We ran r2SCAN on ScZrMnAl3 (R3m) and found that its largest atomic moment is 3.42 μB, its magnetisation is 0.00 T, its size of the spin polarisation at Fermi level is 0.00 % and its lead of parallel spins over the best other order is -36 meV per magnetic atom.
When CuMgV2O7 (P2/c) is calculated with r2SCAN+U, the largest atomic moment is 0.71 μB, the magnetisation is 0.00 T and the lead of parallel spins over the best other order is -4 meV per magnetic atom.
When Ni-lizardite (nickel silicate hydroxide) is calculated with r2SCAN+U (remark: the magnetic order is undecided), the largest atomic moment is 1.71 μB, the magnetisation is 0.39 T and the lead of parallel spins over the best other order is 0.0 meV per magnetic atom.
We ran r2SCAN on CoIr2 (Immm) (remark: the magnetic order is undecided) and found that its largest atomic moment is 1.77 μB, its magnetisation is 0.48 T, its size of the spin polarisation at Fermi level is 1 % and its lead of parallel spins over the best other order is 0.0 meV per magnetic atom.
When Li3Sc4Cr3O6(CO3)6 (P-1) is calculated with r2SCAN (remark: the magnetic order is undecided), the largest atomic moment is 2.31 μB, the magnetisation is 0.00 T and the lead of parallel spins over the best other order is -158 meV per magnetic atom.
We ran HSE06 on Mg11Mn2O13 (Immm) and found that its largest atomic moment is 4.16 μB, its magnetisation is 0.00 T and its lead of parallel spins over the best other order is -59 meV per magnetic atom.
We ran HSE06 on Y3CoO6 (Cmc21) (remark: the magnetic order is undecided) and found that its largest atomic moment is 2.85 μB, its magnetisation is 0.35 T and its lead of parallel spins over the best other order is 1 meV per magnetic atom.
When CsFeSiO4 (Pna21) is calculated with r2SCAN+U, the largest atomic moment is 3.80 μB, the magnetisation is 0.00 T and the lead of parallel spins over the best other order is -14 meV per magnetic atom.